Computed values

With r²SCAN, we obtain for Cd3Pt on amorphous HfSiO4 (remark: a learned potential made the glass; this method failed a lab check: effective work function on HfO₂) an eWF of 4.12 eV.
Calculations on Al4IrLa (space group Cmcm) with r²SCAN yield a D(EF) of 0.33 per eV per atom.
Calculations on LiV3O6(TeO3)2 (space group P-1) with HSE06 yield a theoretical Eg^dir of 3.11 eV, a theoretical electronic band gap Eg with SOC included of 3.11 eV and a theoretical minimum vertical band gap in the presence of SOC of 3.11 eV.
Calculations on the (100) surface of CaNb2O3(PO4)2 (space group C2/c) (ending in half a plane of CaO over O) with r²SCAN yield a half the trace of the surface stress tensor (tensile positive) of -0.1 N/m.
Calculations on R-3m KErS2(0001) on R3m InSe(0001) with r2SCAN+rVV10 yield an interface separation energy of 0.24 J/m², a minimum interfacial distance of 3.52 Å and a potential step due to the interface dipole of -1.99 eV.
Calculations on Ag3AsCd2O6 (space group C2/m) with r2SCAN+D3(BJ) yield a theoretical electronic band gap of 0.47 eV.
With PBEsol, we obtain for Hg4S3Te (space group P-4m2) a bulk elastic modulus of 55 GPa.
Calculations on Ca2CuSe3 (space group Cmc21) with r²SCAN yield a cell volume per atom of 23.9 Å^3/atom.